When BaFeS2O8 [P-3m1] (+0.75% uniaxial strain along [0001]) is calculated with r²SCAN+rVV10, the net magnetization is 0.33 μB/atom.
We ran r2SCAN on Eu$_{3}$U$_{2}$O$_{10}$ [C2/m, No. 12] and found that its net magnetization is 1.27 μB/atom.
We ran r²SCAN+rVV10 on AgSe2O5 [C2/c] and found that its net magnetization is 0.00 μB/atom.
When SiONH [P-62c] is calculated with r²SCAN+rVV10, the net magnetization is 0.00 μB/atom.
When HfMnAl [Amm2] is calculated with r2SCAN, the net magnetization is 0.33 μB/atom.
We ran PBEsol on MnFe$_{3}$Al$_{2}$ [P-3m1, No. 164] (remark: doubtful) and found that its net magnetization is 0.21 μB/atom.
We ran r²SCAN+rVV10 on C$_{10}$H$_{10}$N$_{4}$O$_{8}$U [P-1, No. 2] and found that its net magnetization is 0.00 μB/atom.
We ran r2SCAN on Ba$_{2}$Sr$_{4}$Ca [C2/m, No. 12] and found that its net magnetization is 0.00 μB/atom.
When Cs$_{3}$RuOF$_{5}$ [I4mm, No. 107] is calculated with r2SCAN, the net magnetization is 0.00 μB/atom.
We ran r2SCAN on Ba$_{3}$SrTi$_{6}$HO$_{13}$ [Cmmm, No. 65] and found that its net magnetization is 0.00 μB/atom.
When HfVO$_{4}$ [P2/c, No. 13] is calculated with r²SCAN+U, the net magnetization is 0.00 μB/atom.
We ran r2SCAN on Sr3ZnRhO6 [R-3c] and found that its net magnetization is 0.09 μB/atom.
We ran r2SCAN on Sc$_{2}$Mn$_{17}$C$_{3}$ [P1, No. 1] and found that its net magnetization is 0.14 μB/atom.
We ran r2SCAN on KCrOsO6 [P312] and found that its net magnetization is 0.00 μB/atom.